Computed values

Ni6S5 (Cmc2_1) by DFT-r2SCAN => conventional cell volume (44 atoms) 621.3 Å³, volume per atom 14.12 Å³
LiSbSeS (Pm) by DFT-r2SCAN => unit-cell volume 188.7 Å³, number of atoms in the cell 8
TiO2 (C2/m) by B3LYP => volume of the unit cell 1042 Å³, number of formula units Z 24
TiSnO4 (I-4m2) by rigid-ion Morse (force field) => cell volume V (12 atoms) 147.8 Å³
CuAu-I ordered InGaAs2 (P-4m2) by DFT-PBE => volume of the unit cell 106.6 Å³, number of formula units Z 1, volume per atom 26.65 Å³
Ca2Pb (Fm-3m) by DFT-r2SCAN => unit-cell volume (12 atoms) 437.0 Å³
Ba2Pd2SiGe5 (Amm2) by DFT-r2SCAN => unit cell volume 428.9 Å³, number of atoms in the cell 20, volume per atom 21.45 Å³
CaCdAl4 (F-43m) by DFT (LDA) => cell volume V 465.9 Å³, number of atoms in the cell 24, volume per atom 19.41 Å³
Te2SeSO8 (Cm) by DFT-HSE06 => unit cell volume (Z = 2) 379.1 Å³
BaLaCu2Bi2 (P-3m1) by DFT-r2SCAN => volume of the unit cell (Z = 1) 170.8 Å³
Ra2AgAu (Amm2) by DFT-r2SCAN => cell volume V (Z = 2) 301.0 Å³
Pd2Cu2InSn (I4mm) by HISS => unit-cell volume (Z = 2) 199.8 Å³